Calculated properties

Compound  Symmetry  Theory  Result
LiCu2SbS4  I-42m, tetragonal  N12  volume of the unit cell (16 atoms) 315.1 Å³
Th2N2Te  P-3m1, trigonal  r²SCAN  cell volume V (5 atoms) 110.1 Å³
AgCu7  R-3m  r²SCAN  volume of the unit cell (hexagonal axes, 24 atoms) 296.0 Å³
intermetallic LiHg3  Pm-3m, cubic  r²SCAN  unit cell volume 87.04 Å³; number of formula units Z 1
tavorite-type ferric hydroxysulfate  -  PBEsol  cell volume (32 atoms) 338.2 Å³
SrCa2AuN  P4/mmm  PBEsol  unit cell volume (5 atoms) 116.5 Å³; volume per atom 23.30 Å³
rock salt indium monotelluride  -  PBE  unit cell volume (Z = 4) 248.7 Å³
HfTiIr4Zn2  I-4m2  PET-OMat-S (machine-learned potential)  unit cell volume 483.7 Å³; number of formula units Z 4